First-principles data

CuAl2-type Ta2Ni in I4/mcm, No. 140 by DFT-PBEsol → volume of the unit cell 182.6 Å³, number of formula units Z 4
LiNbF3 in P63/mmc by DFT-r2SCAN → volume of the conventional unit cell 175.5 Å³, number of formula units Z 2
cubic Sr2BiTaO6 in Fm-3m, No. 225 by DFT-PBEsol → conventional cell volume (Z = 4) 611.0 Å³
Mg3Be8Al6Ge2N16 in P-3m1 by DFT-r2SCAN → unit cell volume 319.6 Å³, number of atoms in the cell 35
B2 TlCl by DFT (LDA) → unit cell volume 51.18 Å³, number of formula units Z 1
trigonal Hg3Zn3SeTe5 in P3m1, No. 156 by PET-OMAD-S (machine-learned potential) → unit cell volume 362.9 Å³, number of formula units Z 1
tetragonal CaPbHf2O6 in P4mm, No. 99 by DFT-PBEsol → cell volume V (10 atoms) 138.0 Å³
trigonal B4SeS3 in P3m1, No. 156 by DFT-r2SCAN → conventional cell volume 121.8 Å³, number of atoms in the cell 8
orthorhombic MgAg3Sn in Cmcm, No. 63 by r²SCAN+rVV10 → cell volume 371.6 Å³, number of formula units Z 4
LaNdBi2 in R-3m by PET-OMat-S (machine-learned potential) → volume of the unit cell (hexagonal axes) 429.3 Å³, number of formula units Z 3
Zr2GaP in Cmcm by DFT-PBEsol → volume of the conventional unit cell 294.7 Å³, number of formula units Z 4
Lu2Be2SiO7 in P-421m by DFT-r2SCAN → unit-cell volume 243.8 Å³, number of atoms in the cell 24